rock-salt HfN (Fm-3m) by DFT-PBE -> conventional cell volume 93.81 Å³, number of atoms in the cell 8
tetragonal Sn5 Te4 (I4/mmm, tetragonal) by MACE-MPA-0 (machine-learned potential) -> conventional cell volume 610.9 Å³, number of formula units Z 2
tetragonal O2 Pb1 Zn1 (P4mm, tetragonal) by vdW-DF-cx (remark: doubtful: it relaxed to a cell whose proportions differ from the given one's by over 8%) -> conventional cell volume (Z = 1) 59.72 Å³, volume per atom 14.93 Å³
ErFe2Si2 (I4/mmm) by DFT-r2SCAN -> conventional cell volume (Z = 2) 152.8 Å³
Pb2AlCl7 (P31m) by r²SCAN+rVV10 -> conventional cell volume 298.7 Å³, number of formula units Z 1
Th3Sb2Te (P4/mmm) by DFT-r2SCAN -> conventional cell volume (Z = 1) 173.6 Å³
monoclinic As4 Ba1 Mg2 Sr3 (Cm, monoclinic) by HISS -> conventional cell volume 595.1 Å³, number of formula units Z 2, volume per atom 29.75 Å³
cubic Bi1 Sn1 (Fm-3m, cubic) by DFT-r2SCAN -> conventional cell volume 251.4 Å³, number of atoms in the cell 8
rhombohedral Nb3 Ta4 (R-3m, rhombohedral) by PET-OMAD-S (machine-learned potential) -> conventional cell volume (hexagonal axes, 21 atoms) 370.0 Å³
trigonal Bi2 Ca1 Mg2 (P-3m1, trigonal) by DFT-PBEsol -> conventional cell volume (Z = 1) 147.3 Å³
monoclinic O5 Te1 Th1 (C2/c, monoclinic) by DFT-r2SCAN -> conventional cell volume (Z = 4) 415.2 Å³, volume per atom 14.83 Å³
rhombohedral La1 Nb1 S6 Sc2 (R-3m, rhombohedral) by r²SCAN+rVV10 -> conventional cell volume (hexagonal axes) 642.9 Å³, number of formula units Z 3, volume per atom 21.43 Å³
cubic Ba1 Pd1 Te1 (P2_13, cubic) by DFT-r2SCAN -> conventional cell volume (Z = 4) 370.3 Å³, volume per atom 30.86 Å³
tetragonal Al4 As1 P3 (P-4m2, tetragonal) by DFT-PBEsol -> conventional cell volume 168.9 Å³, number of formula units Z 1
monoclinic As4 S1 Sc6 Te1 (C2/m, monoclinic) by DFT-PBEsol -> conventional cell volume (24 atoms) 482.0 Å³
trigonal As2 B2 Ga1 P1 (P3m1, trigonal) by DFT-PBEsol -> conventional cell volume 93.78 Å³, number of atoms in the cell 6
orthorhombic Hf1 Li2 Ta1 (Pmm2, orthorhombic) by DFT-PBE -> conventional cell volume 76.38 Å³, number of formula units Z 1
orthorhombic S1 Se3 Sn1 Zn3 (Pmm2, orthorhombic) by DFT-r2SCAN -> conventional cell volume 199.6 Å³, number of atoms in the cell 8, volume per atom 24.95 Å³
rhombohedral Cd1 Mg1 S4 Zn2 (R3m, rhombohedral) by PET-MAD-S 1.6 (machine-learned potential) -> conventional cell volume (hexagonal axes) 521.3 Å³, number of atoms in the cell 24
rhombohedral N3 Rh1 Ti4 (R-3m, rhombohedral) by DFT-r2SCAN -> conventional cell volume (hexagonal axes) 261.4 Å³, number of formula units Z 3
tetragonal Al1 Au1 Ta1 (P4/nmm, tetragonal) by optB86b-vdW -> conventional cell volume 102.6 Å³, number of formula units Z 2, volume per atom 17.10 Å³
elemental ruthenium by DFT-r2SCAN -> conventional cell volume (2 atoms) 26.98 Å³
orthorhombic Ca1 Ga1 Pt1 Zn2 (Imm2, orthorhombic) by DFT-r2SCAN -> conventional cell volume 184.0 Å³, number of atoms in the cell 10
triclinic C26H32F2S2 (P-1, triclinic) by r²SCAN+rVV10 -> conventional cell volume (62 atoms) 543.1 Å³
InSe (Pnnm) by DFT (LDA) (remark: doubtful: it relaxed to a cell whose proportions differ from the given one's by over 8%) -> conventional cell volume (Z = 4) 198.0 Å³, volume per atom 24.75 Å³
tetragonal As1 Li1 Mn1 (P4_2/mmc, tetragonal) by DFT-r2SCAN -> conventional cell volume 106.7 Å³, number of atoms in the cell 6, volume per atom 17.79 Å³
Cu5ScO4 (P2/c) by DFT-r2SCAN -> conventional cell volume 248.4 Å³, number of atoms in the cell 20, volume per atom 12.42 Å³
trigonal nickel(II) perrhenate (P-3m1, trigonal) by r²SCAN+U+rVV10 -> conventional cell volume (11 atoms) 166.7 Å³
KIn6 (Pm-3m) by PET-OMAD-S (machine-learned potential) -> conventional cell volume (Z = 1) 319.9 Å³
Zn3BeS4 (R3m) by DFT-r2SCAN -> conventional cell volume (hexagonal axes, Z = 3) 439.0 Å³
trigonal Ga1 N2 Ta1 (P3m1, trigonal) by DFT-PBEsol -> conventional cell volume (Z = 1) 49.09 Å³
rhombohedral Cd1 Pb3 Se2 Te2 (R3m, rhombohedral) by MACE-MPA-0 (machine-learned potential) -> conventional cell volume (hexagonal axes, 24 atoms) 743.9 Å³